crystal & space group & functional & result \\
\hline
monoclinic CaZn$_2$Br$_6$·6H$_2$O & No. 12 & r²SCAN with spin–orbit coupling & valence-band spin splitting 0.00 meV; valence-band spin-splitting strength α$_v$ 0.00 eV Å; conduction-band spin splitting 0.00 meV; conduction-band spin-splitting coefficient α 0.00 eV Å \\
tetragonal SrGa$_2$Te$_4$ & No. 87 & r²SCAN with spin–orbit coupling & valence-band spin splitting 0.00 meV; valence-band spin-splitting strength α$_v$ 0.00 eV Å; conduction-band spin splitting 0.00 meV; conduction-band spin-splitting coefficient α 0.00 eV Å \\
monoclinic BaIr$_4$Se$_8$ & No. 12 & r²SCAN with spin–orbit coupling & valence-band spin splitting 0.00 meV; valence-band spin-splitting strength α$_v$ 0.00 eV Å; conduction-band spin splitting 0.00 meV; conduction-band spin-splitting coefficient α 0.00 eV Å \\
hexagonal Sc$_3$C$_2$Br & No. 194 & r²SCAN with spin–orbit coupling & valence-band spin splitting 0.00 meV; valence-band spin-splitting strength α$_v$ 0.00 eV Å; conduction-band spin splitting 0.00 meV; conduction-band spin-splitting coefficient α 0.00 eV Å \\
monoclinic Ag$_3$SbS$_3$ (silver thioantimonite) & No. 14 & r²SCAN with spin–orbit coupling & valence-band spin splitting 0.00 meV; valence-band spin-splitting strength α$_v$ 0.00 eV Å; conduction-band spin splitting 0.00 meV; conduction-band spin-splitting coefficient α 0.00 eV Å \\
monoclinic CaSbF$_5$ & No. 9 & r²SCAN with spin–orbit coupling & valence-band spin splitting 1 meV; conduction-band spin splitting 11 meV; conduction-band spin-splitting coefficient α 0.23 eV Å \\
tetragonal Tl$_4$HgI$_6$ (tetrathallium mercury hexaiodide) & No. 128 & r²SCAN with spin–orbit coupling & valence-band spin splitting 0.00 meV; valence-band spin-splitting strength α$_v$ 0.00 eV Å; conduction-band spin splitting 0.00 meV; conduction-band spin-splitting coefficient α 0.00 eV Å \\
orthorhombic CsRb$_2$CaCl$_5$ & No. 71 & r²SCAN with spin–orbit coupling & valence-band spin splitting 0.00 meV; valence-band spin-splitting strength α$_v$ 0.00 eV Å; conduction-band spin splitting 0.00 meV; conduction-band spin-splitting coefficient α 0.00 eV Å \\
trigonal TlAs$_3$O$_8$ & No. 147 & r²SCAN with spin–orbit coupling & valence-band spin splitting 0.00 meV; valence-band spin-splitting strength α$_v$ 0.00 eV Å; conduction-band spin splitting 0.00 meV; conduction-band spin-splitting coefficient α 0.00 eV Å \\
SnS & P4/nmm & r²SCAN with spin–orbit coupling & valence-band spin splitting 0.00 meV; valence-band spin-splitting strength α$_v$ 0.00 eV Å; conduction-band spin splitting 0.00 meV; conduction-band spin-splitting coefficient α 0.00 eV Å \\
triclinic GaSe$_2$ & No. 2 & r²SCAN with spin–orbit coupling & valence-band spin splitting 0.00 meV; valence-band spin-splitting strength α$_v$ 0.00 eV Å; conduction-band spin splitting 0.00 meV; conduction-band spin-splitting coefficient α 0.00 eV Å \\
triclinic C$_6$H$_8$ClNO$_2$ & No. 2 & r²SCAN with spin–orbit coupling & valence-band spin splitting 0.00 meV; valence-band spin-splitting strength α$_v$ 0.00 eV Å; conduction-band spin splitting 0.00 meV; conduction-band spin-splitting coefficient α 0.00 eV Å \\
tetragonal Tl$_2$ZnSiTe$_4$ & No. 121 & r²SCAN with spin–orbit coupling & valence-band spin splitting 0.00 meV; conduction-band spin splitting 10 meV; conduction-band spin-splitting coefficient α 0.31 eV Å \\
tetragonal Rb$_3$SeF$_7$ & No. 127 & r²SCAN with spin–orbit coupling & valence-band spin splitting 0.00 meV; valence-band spin-splitting strength α$_v$ 0.00 eV Å; conduction-band spin splitting 0.00 meV; conduction-band spin-splitting coefficient α 0.00 eV Å \\
TlCdTeBr & P3m1 & r²SCAN with spin–orbit coupling & valence-band spin splitting 64 meV; conduction-band spin splitting 460 meV \\
cubic SrPbF$_6$ (strontium hexafluoroplumbate) & No. 225 & r²SCAN with spin–orbit coupling & valence-band spin splitting 0.00 meV; valence-band spin-splitting strength α$_v$ 0.00 eV Å; conduction-band spin splitting 0.00 meV; conduction-band spin-splitting coefficient α 0.00 eV Å \\
monoclinic K$_2$Cu$_2$ThTe$_4$ & No. 12 & r²SCAN with spin–orbit coupling & valence-band spin splitting 0.00 meV; valence-band spin-splitting strength α$_v$ 0.00 eV Å; conduction-band spin splitting 0.00 meV; conduction-band spin-splitting coefficient α 0.00 eV Å \\
triclinic Sr$_6$Ta$_2$O$_{11}$ & No. 1 & r²SCAN with spin–orbit coupling & valence-band spin splitting 0.00 meV; conduction-band spin splitting 0.00 meV \\
rhombohedral ordered Cs0.5Rb0.125K0.375Br & R-3m, #166 & r²SCAN with spin–orbit coupling & valence-band spin splitting 0.00 meV; valence-band spin-splitting strength α$_v$ 0.00 eV Å; conduction-band spin splitting 0.00 meV; conduction-band spin-splitting coefficient α 0.00 eV Å \\
orthorhombic Zr(SeO$_4$)$_2$ & No. 62 & r²SCAN with spin–orbit coupling & valence-band spin splitting 0.00 meV; valence-band spin-splitting strength α$_v$ 0.00 eV Å; conduction-band spin splitting 0.00 meV; conduction-band spin-splitting coefficient α 0.00 eV Å \\
monoclinic Y$_2$S$_3$ (yttrium sulfide) & No. 11 & r²SCAN with spin–orbit coupling & valence-band spin splitting 0.00 meV; valence-band spin-splitting strength α$_v$ 0.00 eV Å; conduction-band spin splitting 0.00 meV; conduction-band spin-splitting coefficient α 0.00 eV Å \\
monoclinic Bi$_4$B$_6$O$_{15}$ & No. 15 & r²SCAN with spin–orbit coupling & valence-band spin splitting 0.00 meV; valence-band spin-splitting strength α$_v$ 0.00 eV Å; conduction-band spin splitting 0.00 meV; conduction-band spin-splitting coefficient α 0.00 eV Å \\
monoclinic Ba$_2$Cd(BO$_3$)$_2$ & No. 12 & r²SCAN with spin–orbit coupling & valence-band spin splitting 0.00 meV; valence-band spin-splitting strength α$_v$ 0.00 eV Å; conduction-band spin splitting 0.00 meV; conduction-band spin-splitting coefficient α 0.00 eV Å \\
orthorhombic Fr$_2$Li$_3$GaO$_4$ & No. 72 & r²SCAN with spin–orbit coupling & valence-band spin splitting 0.00 meV; valence-band spin-splitting strength α$_v$ 0.00 eV Å; conduction-band spin splitting 0.00 meV; conduction-band spin-splitting coefficient α 0.00 eV Å \\